Calculated properties

r²SCAN predicts that monoclinic NiRu3P8 (space group P2/m) has an E_above_hull of 40 meV per atom, a cohesive energy of 4.81 eV/atom, an electronic density of states at the Fermi level N(EF) of 0.31 per eV per atom, a bare Sommerfeld coefficient of 8.9 mJ/(mol K²) and a ρ_calc of 5.87 g/cm3.

r²SCAN+rVV10 gives tetragonal La5IrSe4 (space group I4/mmm) an E_above_hull of 23 meV per atom, a cohesive energy of 5.91 eV/atom, an electronic density of states at the Fermi level N(EF) of 0.59 per eV per atom, a bare Sommerfeld coefficient of 13.8 mJ/(mol K²), a ρ_calc of 7.15 g/cm3 and an E_form (SOC) of -1.951 eV/atom.

r²SCAN gives orthorhombic NbSnBi (space group Fddd) an E_above_hull of 56 meV per atom, a cohesive energy of 4.05 eV/atom, an electronic density of states at the Fermi level N(EF) of 0.39 per eV per atom, a bare Sommerfeld coefficient of 2.76 mJ/(mol K²), a ρ_calc of 9.93 g/cm3 and an E_form (SOC) of -0.020 eV/atom.

r²SCAN gives Ti2GaAl6 (space group C2/m) an E_above_hull of 94 meV per atom, a cohesive energy of 4.05 eV/atom, an electronic density of states at the Fermi level N(EF) of 0.34 per eV per atom, a bare Sommerfeld coefficient of 7.29 mJ/(mol K²) and a ρ_calc of 3.81 g/cm3.

r²SCAN+rVV10 predicts that monoclinic SrSb3 (space group C2/m) has an E_above_hull of 3 meV per atom, a cohesive energy of 3.19 eV/atom, an electronic density of states at the Fermi level N(EF) of 0.15 per eV per atom, a bare Sommerfeld coefficient of 1.44 mJ/(mol K²), a ρ_calc of 5.84 g/cm3 and an E_form (SOC) of -0.612 eV/atom.

r²SCAN gives orthorhombic V6AuAl5 (space group Immm) an E_above_hull of 0.0 meV per atom, a cohesive energy of 4.48 eV/atom, an electronic density of states at the Fermi level N(EF) of 0.26 per eV per atom, a bare Sommerfeld coefficient of 7.3 mJ/(mol K²), a ρ_calc of 5.98 g/cm3 and an E_form (SOC) of -0.374 eV/atom.

r²SCAN gives cubic Mo6Fe6C (space group Fd-3m) an E_above_hull of 68 meV per atom, a cohesive energy of 5.30 eV/atom, an electronic density of states at the Fermi level N(EF) of 0.72 per eV per atom, a bare Sommerfeld coefficient of 22.0 mJ/(mol K²) and a ρ_calc of 9.13 g/cm3.

r²SCAN predicts that Am6ZrO12 (space group R-3) has an E_above_hull of 0.0 meV per atom, a cohesive energy of 6.13 eV/atom, an electronic density of states at the Fermi level N(EF) of 0.55 per eV per atom, a bare Sommerfeld coefficient of 24.5 mJ/(mol K²), a ρ_calc of 10.42 g/cm3 and an E_form (SOC) of -3.389 eV/atom.

r²SCAN predicts that Mg8AgSn2 (space group C2/m) has an E_above_hull of 93 meV per atom, a cohesive energy of 2.20 eV/atom, an electronic density of states at the Fermi level N(EF) of 0.32 per eV per atom, a bare Sommerfeld coefficient of 8.2 mJ/(mol K²), a ρ_calc of 3.66 g/cm3 and an E_form (SOC) of -0.099 eV/atom.

r²SCAN+rVV10 gives monoclinic Th4GeAsTe2 (space group P2/m) an E_above_hull of 0.0 meV per atom, a cohesive energy of 6.00 eV/atom, an electronic density of states at the Fermi level N(EF) of 0.70 per eV per atom, a bare Sommerfeld coefficient of 13.12 mJ/(mol K²), a ρ_calc of 9.36 g/cm3 and an E_form (SOC) of -1.304 eV/atom.

r²SCAN predicts that cubic Sc3AgN (space group Pm-3m) has an E_above_hull of 26 meV per atom, a cohesive energy of 4.95 eV/atom, an electronic density of states at the Fermi level N(EF) of 0.70 per eV per atom, a bare Sommerfeld coefficient of 8.20 mJ/(mol K²) and a ρ_calc of 4.93 g/cm3.

r²SCAN predicts that tetragonal Ti2Pd3Zn (space group P4mm) has an E_above_hull of 0.0 meV per atom, a cohesive energy of 4.47 eV/atom, an electronic density of states at the Fermi level N(EF) of 0.56 per eV per atom, a bare Sommerfeld coefficient of 7.86 mJ/(mol K²) and a ρ_calc of 8.82 g/cm3.

r²SCAN predicts that Sc5NiAg4 (space group P4/mmm) has an E_above_hull of 11 meV per atom, a cohesive energy of 3.92 eV/atom, an electronic density of states at the Fermi level N(EF) of 0.70 per eV per atom, a bare Sommerfeld coefficient of 16.6 mJ/(mol K²) and a ρ_calc of 6.24 g/cm3.

r²SCAN predicts that tetragonal PtAg3Au4 (space group I4/mmm) has an E_above_hull of 18 meV per atom, a cohesive energy of 3.55 eV/atom, an electronic density of states at the Fermi level N(EF) of 0.28 per eV per atom, a bare Sommerfeld coefficient of 5.36 mJ/(mol K²), a ρ_calc of 15.88 g/cm3 and an E_form (SOC) of -0.046 eV/atom.

r²SCAN predicts that ZrNb3Rh6 (space group P21/m) has an E_above_hull of 35 meV per atom, a cohesive energy of 6.33 eV/atom, an electronic density of states at the Fermi level N(EF) of 0.68 per eV per atom, a bare Sommerfeld coefficient of 15.9 mJ/(mol K²) and a ρ_calc of 10.53 g/cm3.

r²SCAN predicts that trigonal Zr3TiSb2As2 (space group P3m1) has an E_above_hull of 6 meV per atom, a cohesive energy of 5.13 eV/atom, an electronic density of states at the Fermi level N(EF) of 0.32 per eV per atom, a bare Sommerfeld coefficient of 6.00 mJ/(mol K²), a ρ_calc of 6.88 g/cm3 and an E_form (SOC) of -1.061 eV/atom.

r²SCAN gives La11Co4Ge6 (space group C2/m) an E_above_hull of 34 meV per atom, a cohesive energy of 4.70 eV/atom, an electronic density of states at the Fermi level N(EF) of 0.47 per eV per atom, a bare Sommerfeld coefficient of 23.1 mJ/(mol K²) and a ρ_calc of 6.54 g/cm3.

r²SCAN gives rhombohedral Au5Sn4Sb (space group R-3m) an E_above_hull of 37 meV per atom, a cohesive energy of 3.35 eV/atom, an electronic density of states at the Fermi level N(EF) of 0.45 per eV per atom, a bare Sommerfeld coefficient of 10.6 mJ/(mol K²), a ρ_calc of 11.4 g/cm3 and an E_form (SOC) of -0.074 eV/atom.

r²SCAN gives rhombohedral Ti3Zn4 (space group R-3) an E_above_hull of 84 meV per atom, a cohesive energy of 3.04 eV/atom, an electronic density of states at the Fermi level N(EF) of 0.56 per eV per atom, a bare Sommerfeld coefficient of 9.24 mJ/(mol K²) and a ρ_calc of 6.38 g/cm3.

r²SCAN gives tetragonal SrAgGa3 (space group I4mm) an E_above_hull of 21 meV per atom, a cohesive energy of 3.04 eV/atom, an electronic density of states at the Fermi level N(EF) of 0.33 per eV per atom, a bare Sommerfeld coefficient of 3.90 mJ/(mol K²) and a ρ_calc of 6.30 g/cm3.

r²SCAN gives orthorhombic Mg3AuZn2 (space group Cmmm) an E_above_hull of 75 meV per atom, a cohesive energy of 2.18 eV/atom, an electronic density of states at the Fermi level N(EF) of 0.29 per eV per atom, a bare Sommerfeld coefficient of 4.08 mJ/(mol K²), a ρ_calc of 6.38 g/cm3 and an E_form (SOC) of -0.267 eV/atom.

r²SCAN predicts that Sc3NiAl5 (space group P-62m) has an E_above_hull of 0.0 meV per atom, a cohesive energy of 4.44 eV/atom, an electronic density of states at the Fermi level N(EF) of 0.30 per eV per atom, a bare Sommerfeld coefficient of 6.39 mJ/(mol K²) and a ρ_calc of 3.45 g/cm3.

r²SCAN gives hexagonal Cu6AuAl (space group P-6m2) an E_above_hull of 25 meV per atom, a cohesive energy of 3.90 eV/atom, an electronic density of states at the Fermi level N(EF) of 0.26 per eV per atom, a bare Sommerfeld coefficient of 4.88 mJ/(mol K²), a ρ_calc of 9.96 g/cm3 and an E_form (SOC) of -0.105 eV/atom.

r²SCAN gives hexagonal Ta3S4 (space group P6_3/m) an E_above_hull of 22 meV per atom, a cohesive energy of 6.24 eV/atom, an electronic density of states at the Fermi level N(EF) of 0.44 per eV per atom, a bare Sommerfeld coefficient of 7.21 mJ/(mol K²), a ρ_calc of 8.30 g/cm3 and an E_form (SOC) of -1.138 eV/atom.

r²SCAN predicts that tetragonal V2Ni (space group P4_2/mnm) has an E_above_hull of 2 meV per atom, a cohesive energy of 4.85 eV/atom, an electronic density of states at the Fermi level N(EF) of 1.03 per eV per atom, a bare Sommerfeld coefficient of 7.29 mJ/(mol K²) and a ρ_calc of 7.29 g/cm3.

r²SCAN gives monoclinic MgZr2Nb (space group C2/m) an E_above_hull of 77 meV per atom, a cohesive energy of 4.82 eV/atom, an electronic density of states at the Fermi level N(EF) of 0.88 per eV per atom, a bare Sommerfeld coefficient of 8.28 mJ/(mol K²) and a ρ_calc of 5.72 g/cm3.

r²SCAN predicts that Y3ZnAl (space group Cmcm) has an E_above_hull of 27 meV per atom, a cohesive energy of 3.82 eV/atom, an electronic density of states at the Fermi level N(EF) of 0.63 per eV per atom, a bare Sommerfeld coefficient of 7.40 mJ/(mol K²) and a ρ_calc of 4.70 g/cm3.

r²SCAN gives trigonal CaLaNi2As2 (space group P-3m1) an E_above_hull of 14 meV per atom, a cohesive energy of 4.56 eV/atom, an electronic density of states at the Fermi level N(EF) of 0.29 per eV per atom, a bare Sommerfeld coefficient of 4.02 mJ/(mol K²) and a ρ_calc of 6.21 g/cm3.

r²SCAN gives tetragonal Sc5RhAl4 (space group P4/mmm) an E_above_hull of 26 meV per atom, a cohesive energy of 4.59 eV/atom, an electronic density of states at the Fermi level N(EF) of 0.43 per eV per atom, a bare Sommerfeld coefficient of 10.1 mJ/(mol K²) and a ρ_calc of 3.88 g/cm3.

r²SCAN predicts that BaMgZn2Al (space group I-4m2) has an E_above_hull of 24 meV per atom, a cohesive energy of 2.27 eV/atom, an electronic density of states at the Fermi level N(EF) of 0.44 per eV per atom, a bare Sommerfeld coefficient of 5.20 mJ/(mol K²) and a ρ_calc of 4.45 g/cm3.

r²SCAN predicts that Mg2TaPt3 (space group P4/mmm) has an E_above_hull of 16 meV per atom, a cohesive energy of 5.56 eV/atom, an electronic density of states at the Fermi level N(EF) of 0.40 per eV per atom, a bare Sommerfeld coefficient of 5.64 mJ/(mol K²), a ρ_calc of 14.34 g/cm3 and an E_form (SOC) of -0.796 eV/atom.

r²SCAN gives tetragonal Ti3MnFe2 (space group P4/mmm) an E_above_hull of 10 meV per atom, a cohesive energy of 4.62 eV/atom, an electronic density of states at the Fermi level N(EF) of 0.36 per eV per atom, a bare Sommerfeld coefficient of 5.04 mJ/(mol K²) and a ρ_calc of 6.65 g/cm3.